DFT results

| Compound | Space group | Case | Theory | Result |
|---|---|---|---|---|
| Sr2TiPd3As4 | P-4m2 | - | r²SCAN | shear modulus G 30.7 GPa; Young's modulus 82.6 GPa; Poisson's ratio σ 0.35; ρ_calc 6.91 g/cc; bulk modulus 89.8 GPa; A^U 0.20 |
| Ba2AuO2I | R-3m | (11-20) surface, 4.3 Å film | BEEF-vdW | surface formation energy 0.4 J/m^2 |
| Fr2TaOCl5 | I4mm | - | HISS | computed smallest direct gap 4.934 eV; hole effective mass mh* harmonically averaged over directions 2.365 mₑ |
| Pd5Bi2 | C2/m | - | r²SCAN | mean Bader charge on palladium atoms -0.23 e; mean Bader charge on bismuth atoms 0.58 e |